DFT results

r2SCAN gives the Fe-Pd compound Fe3Pd4 (space group I4/mmm, #139) an E_f of -0.13 eV per atom. r2SCAN gives the Mg-Ga-Al compound MgGaAl6 (space group Amm2, #38) a magnitude of e²qQ/h at the Ga site of 2.63 MHz and a highest-frequency Ga NQR line of 1.38 MHz.